Calculated properties

Formula & Symmetry & Case & measured & Functional & Remark & Result \\
\hline
MnNiF6 & R-3, no. 148 & Ni 2p core-level photoemission, reference: NiAl, in space group 221 & - & DFT (r2SCAN) & - & initial state part of the shift -1.04 eV \\
Al4Ag5 & C2/m, no. 12 & - & - & DFT (r2SCAN) & - & bulk modulus 102 GPa \\
Ba3As2P4O16 & C2/c, no. 15 & N_O, Wyck. 8f, x/a = 0.16, y/b = 0.43, z/c = 0.34 & - & r2SCAN with HSE06 band edges & - & zero phonon line (electron capture at charge 0) 4.33 eV; relaxation energy (electron capture at charge 0) 1.18 eV; mean phonon energy (electron capture at charge 0) 76 meV; lower bound on the Huang Rhys factor (electron capture at charge 0) 15.4; classical barrier to nonradiative capture (electron capture at charge 0) 2.11 eV; emission peak if radiative (electron capture at charge 0) 3.15 eV \\
LuGdS3 & Cmcm, no. 63 & - & - & DFT (r2SCAN) & - & electron mass (along a) 0.39 m_e; electron mass (along c) 0.68 m_e; electron mass (along b) 0.83 m_e \\
La4Ge3 & I-43d, no. 220 & p-type conduction & - & r2SCAN + spin-orbit coupling & The undoped crystal's own electrons and holes change the coefficient by 10 μV/K or more up to 10¹⁹ per cm³ at 300 K, up to 10²⁰ at 600 K and up to 10²⁰ at 900 K, and the second set's often at heavier doping and lower temperature too. Those values, of which some even have their sign reversed, hang on the overlap, and on giving electrons and holes the same relaxation time. r2SCAN can close a real gap. HSE06 gives these bands no gap & highest power factor over relaxation time (300 K) 5.5 ×10¹⁰ W/(m K² s); highest power factor over relaxation time (600 K) 13 ×10¹⁰ W/(m K² s); highest power factor over relaxation time (900 K) 18 ×10¹⁰ W/(m K² s) \\
Os4CeB4 & P42/n, no. 86 & temperature: 600 K & - & DFT (r2SCAN) & - & lattice thermal conductivity within one 100 nm grain (a) 3.6 W/(m K); lattice thermal conductivity within one 100 nm grain (b) 3.6 W/(m K); lattice thermal conductivity within one 100 nm grain (c) 8.0 W/(m K) \\
SrPb2SnBr8 & P2/m & - & - & r2SCAN+rVV10 & - & mean Bader basin volume (Sr) 19.7 Å³; mean Bader basin volume (Pb) 25.4 Å³; mean Bader basin volume (Sn) 23.5 Å³; mean Bader basin volume (Br) 41.3 Å³ \\
Sc2CuGa & Fm-3m & - & - & DFT (r2SCAN) & - & interband ε2 (0.5 eV) 76; interband ε2 (0.75 eV) 29; interband ε2 (1 eV) 11; interband ε2 (1.25 eV) 15; interband ε2 (1.5 eV) 17; interband ε2 (2 eV) 15 \\
C18H13N3O3 & P-1 & - & - & r2SCAN+rVV10 & - & electrons per atom (filled shells, N 2p) 2.8; band centre from the valence band top (filled shells, N 2p) -5.53 eV \\
InNiPtMg & F-43m, no. 216 & - & - & DFT (r2SCAN) & - & lattice constant a 6.301 Å; density 10.43 g/cm³; mean distance to the nearest neighbour 2.729 Å; shortest distance from Mg to its first shell of neighbours 2.729 Å; longest distance from Mg to its first shell of neighbours 2.729 Å \\
Cu2NiCa & R-3m, no. 166 & - & - & DFT (r2SCAN) & - & volume 15 Å³ per atom \\
Al3PdFe2 & P4/mmm, no. 123 & - & - & DFT (r2SCAN) & - & field gradient Vzz (Fe) 2.00 ×10²¹ V/m²; field gradient's asymmetry (Fe) 0.00; field gradient Vzz (Pd) -1.09 ×10²¹ V/m²; field gradient's asymmetry (Pd) 0.00; quadrupole coupling size (Pd) 17.4 MHz; highest NQR line (Pd) 5.23 MHz \\
Nb3TeS & P21/m, no. 11 & - & - & DFT (r2SCAN) & - & interband ε2 (3 eV) 17; interband ε2 (5 eV) 11 \\
Si2BGe & C2/m, no. 12 & - & - & LDA (VWN) & doubtful: a label or description may not fit the structure that was computed & density of states within about 0.2 eV of the Fermi level 0.436 states/eV per atom \\
SrLiN & P42/mmc, no. 131 & conduction-band electrons & - & HSE06 + spin-orbit coupling & - & highest power factor over relaxation time (300 K) 2.2 ×10¹⁰ W/(m K² s); highest power factor over relaxation time (600 K) 6.0 ×10¹⁰ W/(m K² s); highest power factor over relaxation time (900 K) 11 ×10¹⁰ W/(m K² s) \\
Al3Ga2P2As3 & R3m, no. 160 & - & - & PET-MAD-S 1.6 (machine-learned potential) & - & elastic constant C44 37.96 GPa; Poisson's ratio (Hill average) 0.249; Vickers hardness (empirical estimate) 6.490 GPa; longitudinal speed of sound in a polycrystal 5.775 km/s; transverse speed of sound in a polycrystal 3.340 km/s; elastic Debye temperature 394.8 K \\
ordered ZnTe0.25Se0.75 & P-43m, no. 215 & Se_Zn & - & r2SCAN+rVV10 with HSE06 band edges & further charges may be stable & transition level above valence band (+2/+1) 0.09 eV; transition level below conduction band (+2/+1) 2.04 eV; transition level above valence band (+1/0) 0.40 eV; transition level below conduction band (+1/0) 1.73 eV; transition level above valence band (0/-2) 1.50 eV; transition level below conduction band (0/-2) 0.63 eV \\
WN2 & Fd-3m, no. 227 & - & - & MS1 & - & computed band gap 0.8 eV \\
ZnCs2F5 & P4/mmm, no. 123 & (001) plane strained biaxially by -2% & - & hybrid DFT (HSE06) & doubtful: the average over energy may be far from the value at the Fermi level itself, and can even change the other way & density of states within about 0.2 eV of the Fermi level 0.635 states/eV per atom \\
Th(NO3)2(OH)2·2H2O & C2/c, no. 15 & - & - & r2SCAN+rVV10 & - & elastic constant (C44) 17.5 GPa; elastic constant (C55) 16.2 GPa; elastic constant (C66) 21.8 GPa; elastic constant (C15) -0.6 GPa; elastic constant (C25) -1.0 GPa; elastic constant (C35) -4.6 GPa \\
Nb2ScZnN5 & P2/m, no. 10 & - & - & r2SCAN+rVV10 & - & volume 13 Å³ per atom \\
Np5CeS6 & C2/m, no. 12 & - & - & hybrid DFT (HSE06) & - & computed band gap 0.0 eV \\
Cu3AsSe4 & P-43m, no. 215 & - & Cu3AsSe4 (I-42m): longitudinal speed of sound = 3.5 km/s (298 K, ultrasound), transverse speed of sound = 2.1 km/s (298 K, ultrasound); Cu3AsSe4 (sphalerite, F-43m): Debye temperature = 169 K & DFT-PBEsol & - & Poisson's ratio (Hill average) 0.370; longitudinal speed of sound in a polycrystal 4.189 km/s; transverse speed of sound in a polycrystal 1.902 km/s; elastic Debye temperature 231.4 K \\
InAl2PAs2 & I-4m2 & - & - & DFT (LDA) & - & hole mass (harmonic mean over directions) 0.205 m_e; shear modulus (Hill average) 37.63 GPa; Young's modulus (Hill average) 96.75 GPa; elastic constant C11 134.6 GPa; elastic constant C12 34.75 GPa \\